r2SCAN+U gives Hg2Mn3O8 (C2/m, no. 12) an energy separation to the next valence band of the same spin of 0.04 eV.

DFT-r2SCAN predicts that Pt3Sc2Zn2 (C2/m, no. 12) has a bulk modulus B0 of 120 GPa.

DFT-HSE06 predicts that In5Ga2P7 (R3m) has a calculated minimum vertical band gap of 1.420 eV.

r2SCAN+rVV10 gives orthorhombic silicon diselenide an E_hull of 15 meV per atom, an atomization energy per atom of 3.90 eV/atom and a crystal density of 3.68 g/cm^3. In experiments on it, the density is 3.65 g/cm³. In experiments on SiSe2 (phase not stated), the cohesive energy is 3.61 eV per atom (heats of formation).